First-principles data

Task: estimate the r2SCAN meta-GGA result for Mn2Fe3 (space group C2/c).
Answer: energy of the cheapest swap of two unlike atoms -0.09 eV

Q: What does r2SCAN meta-GGA give for Cu1 Ga3 P2 Se2 (space group P-4m2)?
A: The energy of the cheapest swap of two unlike atoms is 0.53 eV.